LaCdAlO4 in I4mm, tetragonal; r2SCAN meta-GGA; cell volume V (14 atoms) 168.6 Å³
Hg2Sn2Sb3P in C2, monoclinic; r2SCAN+rVV10; cell volume V 507.5 Å³; number of formula units Z 2
Au5Sb in R32, rhombohedral; PW91; cell volume V (hexagonal axes) 342.2 Å³; number of atoms in the cell 18; volume per atom 19.01 Å³
hcp Cr in P63/mmc, hexagonal; DFT (PBE); cell volume V (2 atoms) 23.83 Å³
TiTa2NbO8 in Pmmm, orthorhombic; DFT (PBE); cell volume V (Z = 1) 141.3 Å³; volume per atom 11.78 Å³
HfNb4O8 in Cmce; r2SCANh; cell volume V 633.4 Å³; number of formula units Z 4; volume per atom 12.18 Å³
Sr2RuSnO6 in I4/m; DFT-LDA; cell volume V (20 atoms) 246.4 Å³
BaY2MnHPO2F2 in R3m, rhombohedral; r2SCAN meta-GGA; cell volume V (hexagonal axes) 478.8 Å³; number of formula units Z 3
CoV2O6 in I4/mmm, tetragonal; r2SCAN+U; cell volume V 978.5 Å³; number of atoms in the cell 36
Ti2Ag in I4/mmm, tetragonal; DFT (PBE); cell volume V 103.9 Å³; number of atoms in the cell 6
TcNiSi2 in P4/nmm, tetragonal; r2SCAN meta-GGA; cell volume V (Z = 2) 96.24 Å³
Mn3RhN in Pm-3m, cubic; r2SCAN meta-GGA; cell volume V (Z = 1) 51.72 Å³